Computed values

F5Na2OP (Imm2, #44)
functional: MS1
unit-cell volume: 263.6 Å³
number of formula units Z: 2
volume per atom: 14.64 Å³